First-principles data

PuO2(IO3)2 (P21/c) was studied in r2SCAN+rVV10, where its VB effective density of states at room temperature equals 3.3e+20 per cm³, its energy separation to the next valence band of the same spin equals 0.00 eV and its energy separation between the spin-up and spin-down valence-band maxima equals 0.24 eV. Within r²SCAN, orthorhombic Zn2BaO3 (Immm) is found to have an energy above the convex hull of 23 meV per atom, a cohesive energy (E_coh) of 4.28 eV atom⁻¹ and a volumetric mass density of 6.59 g cm⁻³. Within r²SCAN, cubic ordered Sr0.25Ca0.75F2 (Pm-3m) (remark: without LO-TO splitting) is found to have an ω_max(Γ) of 398 cm-1. When KNO3 (Pnma) is measured, the formation enthalpy is -492.5 kJ/mol (298 K). Within r2SCAN+D3, α-KNO3 is found to have a ΔE_f of -1.09 eV atom⁻¹. Within r²SCAN, BaAu2O2 (I4/mmm) is found to have a volumetric mass density of 5.85 g cm⁻³, a ΔE vs. competing phases of 161 meV per atom and a cohesive energy (E_coh) of 4.07 eV atom⁻¹. TiPt2S2Se4 (P3m1) was studied in vdW-DF-cx, where its theoretical E_gap equals 0.00 eV. Within r2SCAN+rVV10 shifted to the HSE06 gap, triclinic C6H14Cl5MoN2O2 (P-1) is found to have a long-wavelength refractive index of 1.76, an ε_inf of 3.10, a refractive index at 589 nm of 1.80, a Δn (long-wavelength limit) of 0.106, a 589 nm birefringence of 0.114 and a reciprocal dispersive power of 25. trigonal HfInTlBr6 (P-31c) was studied in r2SCAN+rVV10, where its theoretical direct band gap equals 2.69 eV and its theoretical energy gap including spin-orbit interaction equals 2.49 eV. tetragonal TaRhO4 (I41md) was studied in r²SCAN, where its lowest zone-centre optic mode frequency (negative when imaginary) equals 118.2 cm-1, its average lattice thermal conductivity at room temperature equals 15.15 W m-1 K-1, its κ_lat ⊥ c at room temperature equals 14.66 W m-1 K-1, its κ_L,c(300 K) equals 16.13 W m-1 K-1 and its average lattice thermal conductivity of the isotopically pure crystal at room temperature equals 15.16 W m-1 K-1. orthorhombic ScY3O6 (Cmc21) (T/K = 600) was studied in r²SCAN, where its κ_L along a in a single 100 nm grain equals 2.0 W m-1 K-1, its lattice thermal conductivity κ_L of an individual 100 nm crystallite along the b axis equals 1.9 W m-1 K-1 and its intragranular κ_lat along the c axis (grain size 100 nm) equals 2.6 W m-1 K-1. Within r2SCAN+rVV10, orthorhombic TiBi2O5 (Cmc21) is found to have a volumetric mass density of 7.54 g cm⁻³, a ΔE vs. competing phases of 32 meV per atom and a cohesive energy (E_coh) of 5.13 eV atom⁻¹. monoclinic LaSi5 (C2/m) was studied in r²SCAN, where its lanthanum 5d density of states at the Fermi energy per eV per lanthanum atom equals 0.14, its lanthanum 4f density of states at the Fermi energy per eV per lanthanum atom equals 0.040 and its silicon 3p density of states at the Fermi energy per eV per silicon atom equals 0.059. Within r²SCAN, orthorhombic Ga4La3 (Immm) is found to have a shortest Ga–Ga distance of 2.48 angstrom and a nearest-neighbour bond length d(La–Ga) of 3.20 angstrom. monoclinic Au3FeO6 (C2/m) (T/K = 600) was studied in r2SCAN+U, where its median v_g (heat carriers, lowest-κ direction) equals 1.3 km s⁻¹ and its median lifetime of the phonons responsible for heat conduction along the hardest heat-flow direction equals 7.4 ps. Within r2SCAN+rVV10, from the Fermi surface, cubic Hg2Ge2O7 (Fd-3m) is found to have an average unscreened plasma frequency of 1.06 eV. tetragonal Ag2MgSiSe4 (I-42m) (uniaxial strain ∥ [001]: -3%) was studied in PET-MAD-S 1.6 (machine-learned potential), where its lowest zone-centre optic mode frequency (negative when imaginary) equals 41.34 cm-1. triclinic AuCuKBr6 (P1) was studied in r2SCAN+U+rVV10, where its energy above the convex hull equals 73 meV per atom, its volumetric mass density equals 4.59 g cm⁻³ and its formation energy with SOC equals -0.634 eV atom⁻¹. monoclinic NiMgSc3 (P21/m) was studied in r²SCAN, where its volume per atom equals 21.7 A^3/atom. Cl substituting for O (Cl_{O}) in rhombohedral V2Mg3O8 (R-3m) (18h position, fractional coordinates 0.15, 0.85, 0.58, optimal growth conditions for forming this defect) was studied in r2SCAN with HSE06 band edges, where its formation energy (E_F = E_g/2) equals 1.29 eV. Within r2SCAN+U, the tavorite-type VPO4F(110) surface (outermost layer a half layer of V, subsurface O) is found to have a site-projected magnetic moment of the outermost V atoms of 0.80 Bohr magnetons. Ba3FeO5 (Fmmm) was studied in r2SCAN+U, where its magnetic moment per atom equals 0.44 μ_B/atom. As measured, NaH (Fm-3m) has a formation enthalpy of -0.29163 eV/atom (298.15 K). Within HSE06, rock-salt NaH is found to have a ΔE_f of -0.23 eV atom⁻¹. Within r2SCAN+rVV10, trigonal UTl2O6 (P321) is found to have a B_0 of 129 GPa. Within r2SCAN+U and HSE06, trigonal GaFeAg2O4 (P-3m1) is found to have an ε_inf of 5.60, an ionic dielectric constant of 6.17, an index of refraction (n) of 2.37, a birefringence δ of 0.118, a normal-incidence reflectivity from ε_∞ of 0.165 and an optical polarizability of 14.1 Å³ per formula unit.